Simulation summary

| Crystal | Symmetry | Functional | Calculated bandgap energy [eV] |
|---|---|---|---|
| RbPt₄Si₄ | I4/m, tetragonal | r2SCAN meta-GGA | 0.00 |